{"formula": "RbK3In2Cl6", "sg": "C2/m", "xc": "r2SCAN+rVV10", "distance to the convex hull [meV per atom]": 64, "crystal binding energy relative to isolated atoms [eV atom⁻¹]": 3.22, "ρ [g cm⁻³]": 2.83}
{"formula": "LiMgGaF6", "sg": "P42nm", "xc": "DFT-r2SCAN", "n(Ga 4s) per atom summed over filled states": 0.4, "gallium 4s band centre (filled states only, valence band top at zero) [eV]": -5.00, "n(Ga 4p) per atom summed over filled states": 0.6, "gallium 4p band centre (filled states only, valence band top at zero) [eV]": -3.06, "n(F 2p) per atom summed over filled states": 5.7, "fluorine 2p band centre (filled states only, valence band top at zero) [eV]": -1.60}
{"formula": "C15H14O2", "sg": "P-1", "xc": "r2SCAN+rVV10", "formation energy per atom [eV atom⁻¹]": -0.16}
{"formula": "LiSc3Zr4Tc16", "sg": "P3m1", "xc": "DFT-r2SCAN", "volume per atom [Å³/atom]": 16.7}
{"formula": "Sr2CrNbO6", "sg": "C2/m", "case": "spins alternating (001) planes", "xc": "DFT-HSE06", "net magnetization [Bohr magnetons per atom]": 0.00}
{"formula": "Rb2Ga2P2S9", "sg": "Pmn21", "xc": "r2SCAN+rVV10", "ΔE(VB1–VB2) [eV]": 0.00}
{"formula": "Mg16ZnAl12", "sg": "I-43m", "xc": "DFT-r2SCAN", "ρph(300 K) along the best-conducting direction (r2SCAN, SOC-corrected where applicable) [μΩ cm]": 18.55}
{"formula": "C16H9CrMnO7", "sg": "P-1", "xc": "r2SCAN+rVV10", "distance to the convex hull [meV per atom]": 384, "crystal binding energy relative to isolated atoms [eV atom⁻¹]": 5.39, "ρ [g cm⁻³]": 1.85}
{"formula": "TiTa6Rh", "sg": "Amm2", "xc": "DFT-r2SCAN", "n(Ti 3d) per atom summed over filled states": 2.8, "occupied Ti 3d band center relative to the Fermi level [eV]": -1.38, "n(Ta 5d) per atom summed over filled states": 4.0, "occupied Ta 5d band center relative to the Fermi level [eV]": -1.92, "n(Rh 4d) per atom summed over filled states": 8.2, "occupied Rh 4d band center relative to the Fermi level [eV]": -3.21}
{"formula": "YIn(PO4)2", "sg": "I-4m2", "case": "at 300 K", "xc": "DFT-r2SCAN", "median MFP of heat-carrying phonons [nm]": 26, "median heat-carrier speed [km/s]": 3.5, "median lifetime of heat-carrying phonons [ps]": 6.8}
{"formula": "C7H8O2S2", "sg": "P21/c", "xc": "r2SCAN+rVV10 shifted to the HSE06 gap", "refractive index at 7° from [001] at a wavelength of 589 nm": 1.82, "index of refraction at 589 nm approximately perpendicular to the bc-plane": 1.91, "refractive index along the b axis at 589 nm": 1.99}
{"formula": "MnSc2HfS6", "sg": "R3", "xc": "DFT-r2SCAN", "band gap pressure coefficient [meV/GPa]": -37.5, "computed change in band gap per unit volumetric strain [eV]": 3.15, "computed change in the smallest direct energy gap per unit volumetric strain [eV]": 3.75, "volume dependence of the magnetic moment, ∂ln m/∂ln V": 0.10, "hydrostatic bulk modulus [GPa]": 83.9}
{"formula": "Li3CeBi2Se6", "sg": "C2/m", "xc": "r2SCAN shifted to the HSE06 gap", "zero-frequency electronic refractive index": 2.71, "ε_inf": 7.36, "589 nm refractive index": 2.89, "optical anisotropy Δn in the long-wavelength limit": 0.093, "optical birefringence at 589 nm": 0.116, "direct optical absorption onset E_onset at 1 μm⁻¹ [eV]": 3.73}
{"formula": "Mg2Rh3Te", "sg": "P-3m1", "xc": "DFT-r2SCAN", "CIELAB lightness L*": 77, "a*": -2, "CIE b*": 4, "CIELAB chroma C*": 4}
{"formula": "V4CrFe", "sg": "C2/m", "xc": "DFT-r2SCAN", "bare plasma frequency ωpl [eV]": 4.76, "root-mean-square Fermi velocity [×10⁵ m/s]": 4.46, "resistivity–mean free path product (ρλ) [×10⁻¹⁶ Ω m²]": 10.2, "minimum plasma frequency [eV]": 3.56, "highest plasma frequency ωp in any direction [eV]": 5.33, "ρ × λ (best axis) [×10⁻¹⁶ Ω m²]": 8.24}
{"formula": "TiRhIn5", "sg": "P4/mmm", "xc": "DFT-r2SCAN", "N(EF) [per eV per atom]": 0.49}
{"formula": "ordered CdS0.5Se0.5", "sg": "I41/amd", "xc": "DFT-HSE06", "computed Eg^dir [eV]": 1.494}
{"formula": "ordered In0.25Ga0.75Te", "sg": "P63mc", "xc": "r2SCAN+rVV10", "electron effective mass for density of states calculations [m_0]": 0.65, "conduction-band effective DOS at 300 K [per cm³]": 1.3e+19, "splitting between the lowest and second-lowest conduction bands [eV]": 0.00, "effective mass of a hole (m*h) [m_0]": 0.28, "hole density-of-states effective mass [m_0]": 0.49, "effective DOS Nv (T = 300 K) [per cm³]": 8.6e+18}
{"formula": "WBO3", "sg": "P63/m", "xc": "r2SCAN+U", "remark": "without scattering by spins", "κL along a at 300 K (BTE, r2SCAN+U) [W/(m·K)]": 15.51, "lattice contribution to the thermal conductivity along b at 300 K (Peierls–Boltzmann equation, r2SCAN with a Hubbard U correction) [W/(m·K)]": 15.51, "r²SCAN+U Boltzmann transport lattice thermal conductivity κ_lat along [001] at 300 K [W/(m·K)]": 26.68, "largest eigenvalue of κ_lat (r2SCAN+U, phonon BTE, T = 300 K) [W/(m·K)]": 26.68, "κl,avg (300 K, isotopically pure, BTE, r²SCAN+U) [W/(m·K)]": 19.58}
{"formula": "Cs2PbBr2Cl4", "sg": "I4/mmm", "xc": "r2SCAN+rVV10", "electron effective mass for density of states calculations [m_0]": 0.39, "conduction-band effective DOS at 300 K [per cm³]": 6e+18, "effective mass of a hole (m*h) [m_0]": 1.8, "hole density-of-states effective mass [m_0]": 4.8, "effective DOS Nv (T = 300 K) [per cm³]": 2.7e+20, "ΔE(VB1–VB2) [eV]": 0.00}
{"formula": "Sb4TeSe3Cl4", "sg": "P3m1", "case": "(0001) plane strained biaxially by -1.6%", "xc": "DD-RSH-CAM", "computed Eg^dir [eV]": 1.872}
{"formula": "ZnMnSe2", "sg": "I-42d", "measured": "Zn0.5Mn0.5Se (alloy): bulk modulus 55 GPa (ultrasonic)", "xc": "DFT-r2SCAN", "bulk elastic modulus [GPa]": 58}
{"formula": "LaTaGe3", "sg": "P63/mmc", "case": "(0001) surface, ending in half a plane of Ta over LaGe3", "xc": "DFT-r2SCAN", "outward displacement of the outermost Ta atoms relative to the slab centre [angstrom]": -0.26}
{"formula": "P-3c1 Mg4Ta2O9(0001) on R-3c TeO3(0001), fit 2", "xc": "r2SCAN+rVV10", "separation work [J m⁻²]": 3.18, "shortest distance across the interface [angstrom]": 1.88, "dipole potential step across the interface [eV]": -3.49}
{"formula": "TiAgB", "sg": "P-3m1", "xc": "DFT-r2SCAN", "G-modulus [GPa]": 79.8, "modulus of elasticity in tension [GPa]": 201, "Poisson's ratio": 0.26, "ρ [g cm⁻³]": 7.02, "hydrostatic bulk modulus [GPa]": 138, "universal anisotropy index A^U": 1.2}
{"formula": "K2BiNpS4", "sg": "P2/m", "xc": "r2SCAN+rVV10 shifted to the HSE06 gap", "computed energy difference ΔE (absorption onset minus band gap) [eV]": 0.19, "direct optical absorption onset E_onset at 10 μm⁻¹ [eV]": 3.92, "linear absorption coefficient (direct transitions, 589 nm) [per μm]": 1.3, "theoretical maximum power conversion efficiency of a 0.5 μm thick solar cell from direct absorption [%]": 20.9}
{"formula": "ordered Mg0.5Hg0.5Se", "sg": "P3m1", "case": "hydrogen in an interstitial position", "xc": "DFT-HSE06", "(+1/0) defect level above the top of the valence band [eV]": 1.15, "(+1/0) defect level below the bottom of the conduction band [eV]": 0.00}
{"formula": "Ni3Sn2Sb2(010) surface", "sg": "Cm", "case": "thickness t = 10.1 Å", "xc": "DFT-PBEsol", "work function [eV]": 4.60}
{"formula": "Ba2SrS3", "sg": "P-3m1", "xc": "r2SCAN+rVV10", "volume per atom [Å³/atom]": 30.8}
{"formula": "Rb2AgAsS4", "sg": "P-1", "case": "holes", "xc": "HSE06 + SOC", "Seebeck coefficient at 300 K and a carrier concentration of 1e+18 cm⁻³ [uV/K]": 644, "Seebeck coefficient at 300 K and a carrier concentration of 1e+19 cm⁻³ [uV/K]": 446, "Seebeck coefficient at 300 K and a carrier concentration of 1e+20 cm⁻³ [uV/K]": 255, "Seebeck coefficient at 300 K and a carrier concentration of 1e+21 cm⁻³ [uV/K]": 99}
{"formula": "KAlSeTe", "sg": "I212121", "case": "uniaxial strain ε = +3.6% along [010]", "xc": "r2SCAN+SOC", "volume per atom [Å³/atom]": 32.9}
{"formula": "BaRh4Si4", "sg": "I4/m", "case": "germanium substitutional on silicon, 1 out of 12", "xc": "DFT-r2SCAN", "substitution energy [eV]": 0.65}